Sr₂UZnO₆ (Fm3̄m) by DFT-r2SCAN → bulk modulus 130 GPa
zinc-blende BN by revPBE+D3 → bulk modulus 382 GPa [measured: bulk modulus = 370 GPa (cubic)]